Q: What does r2SCAN+rVV10 give for C₃₆H₂₈CuN₂O₂ (No. 2)?
A: The electrons per atom (filled shells, C 2p) is 2.8, the band centre from the valence band top (filled shells, C 2p) is -5.33 eV, the electrons per atom (filled shells, O 2p) is 4.7 and the band centre from the valence band top (filled shells, O 2p) is -4.46 eV.

Task: estimate the r²SCAN result for TlYbS2 (R-3m).
Answer: electrons per atom (filled shells, S 3p) 4.6 and band centre from the valence band top (filled shells, S 3p) -1.93 eV

Q: What does r2SCAN+rVV10 give for erniggliite (Tl₂SnAs₂S₆)?
A: The electrons per atom (filled shells, Tl 6s) is 1.9, the band centre from the valence band top (filled shells, Tl 6s) is -3.86 eV, the electrons per atom (filled shells, Tl 6p) is 0.9, the electrons per atom (filled shells, Sn 5s) is 1.2, the band centre from the valence band top (filled shells, Sn 5s) is -7.96 eV and the electrons per atom (filled shells, Sn 5p) is 2.0.

Task: estimate the r2SCAN+rVV10 result for C₂₂H₁₄F₂ (No. 2).
Answer: electrons per atom (filled shells, C 2p) 2.8, band centre from the valence band top (filled shells, C 2p) -4.75 eV, electrons per atom (filled shells, H 1s) 0.7, band centre from the valence band top (filled shells, H 1s) -5.82 eV, electrons per atom (filled shells, F 2p) 5.3 and band centre from the valence band top (filled shells, F 2p) -6.01 eV

Q: What does r²SCAN give for YCu₄P₃ (No. 123)?
A: The electrons per atom (filled shells, Y 4d) is 2.3, the band centre from the Fermi level (filled shells, Y 4d) is -4.11 eV, the electrons per atom (filled shells, Cu 3d) is 9.7, the band centre from the Fermi level (filled shells, Cu 3d) is -3.91 eV, the electrons per atom (filled shells, P 3p) is 4.1 and the band centre from the Fermi level (filled shells, P 3p) is -5.15 eV.

Q: What does r2SCAN+U give for PbMnIrO6 (P-31c)?
A: The electrons per atom (filled shells, Ir 5d) is 6.1, the band centre from the valence band top (filled shells, Ir 5d) is -5.30 eV, the electrons per atom (filled shells, O 2p) is 4.8 and the band centre from the valence band top (filled shells, O 2p) is -4.01 eV.

Q: What does r²SCAN give for Ce₂UTaN₆ (No. 14)?
A: The electrons per atom (filled shells, Ce 5d) is 1.4, the band centre from the Fermi level (filled shells, Ce 5d) is -3.53 eV, the electrons per atom (filled shells, Ce 4f) is 1.0, the band centre from the Fermi level (filled shells, Ce 4f) is -1.21 eV, the electrons per atom (filled shells, U 6d) is 1.8 and the band centre from the Fermi level (filled shells, U 6d) is -4.13 eV.

Q: What does r²SCAN give for CaRh₂IrGa₄ (No. 166)?
A: The electrons per atom (filled shells, Ga 4p) is 2.2 and the band centre from the Fermi level (filled shells, Ga 4p) is -3.73 eV.

Task: estimate the r²SCAN result for ThBeSn (No. 194).
Answer: electrons per atom (filled shells, Th 6d) 2.8, band centre from the Fermi level (filled shells, Th 6d) -2.31 eV, electrons per atom (filled shells, Th 5f) 0.4, band centre from the Fermi level (filled shells, Th 5f) -1.91 eV, electrons per atom (filled shells, Sn 5s) 1.0 and band centre from the Fermi level (filled shells, Sn 5s) -8.51 eV

Q: What does r2SCAN+rVV10 give for C₂₆H₂₄Cd₂N₆O₁₄ (No. 2)?
A: The electrons per atom (filled shells, C 2p) is 2.6, the band centre from the valence band top (filled shells, C 2p) is -4.97 eV, the electrons per atom (filled shells, O 2p) is 4.7 and the band centre from the valence band top (filled shells, O 2p) is -3.39 eV.

Q: What does r²SCAN give for SrMgCu (No. 12)?
A: The electrons per atom (filled shells, Cu 3d) is 9.9 and the band centre from the Fermi level (filled shells, Cu 3d) is -3.06 eV.

Q: What does r²SCAN give for Ba₃TiNb₄O₁₅ (No. 7)?
A: The electrons per atom (filled shells, Ba 5p) is 5.9, the band centre from the valence band top (filled shells, Ba 5p) is -10.60 eV, the electrons per atom (filled shells, Ti 3d) is 2.0, the band centre from the valence band top (filled shells, Ti 3d) is -2.78 eV, the electrons per atom (filled shells, Nb 4d) is 2.5 and the band centre from the valence band top (filled shells, Nb 4d) is -3.76 eV.

Task: estimate the r2SCAN+U result for CsNpSbO₆ (No. 74).
Answer: electrons per atom (filled shells, Cs 5p) 6.0, band centre from the valence band top (filled shells, Cs 5p) -6.40 eV, electrons per atom (filled shells, Np 6d) 1.7, band centre from the valence band top (filled shells, Np 6d) -3.36 eV, electrons per atom (filled shells, Np 5f) 3.5 and band centre from the valence band top (filled shells, Np 5f) -1.58 eV

Task: estimate the r²SCAN result for Hf₃Rh₂CuGaAl₂ (No. 38).
Answer: electrons per atom (filled shells, Hf 5d) 3.0, band centre from the Fermi level (filled shells, Hf 5d) -2.77 eV, electrons per atom (filled shells, Rh 4d) 8.3, band centre from the Fermi level (filled shells, Rh 4d) -3.20 eV, electrons per atom (filled shells, Cu 3d) 9.6 and band centre from the Fermi level (filled shells, Cu 3d) -4.09 eV

Q: What does r2SCAN+rVV10 give for guanajuatite (bismuth selenide)?
A: The electrons per atom (filled shells, Bi 6s) is 1.9, the band centre from the valence band top (filled shells, Bi 6s) is -10.18 eV, the electrons per atom (filled shells, Bi 6p) is 2.3, the electrons per atom (filled shells, Se 4p) is 4.5 and the band centre from the valence band top (filled shells, Se 4p) is -2.04 eV.

Task: estimate the r²SCAN result for La₂AgAu₆ (No. 164).
Answer: electrons per atom (filled shells, La 5d) 2.1, band centre from the Fermi level (filled shells, La 5d) -3.07 eV, electrons per atom (filled shells, La 4f) 0.2, band centre from the Fermi level (filled shells, La 4f) -2.77 eV, electrons per atom (filled shells, Ag 4d) 9.8 and band centre from the Fermi level (filled shells, Ag 4d) -4.66 eV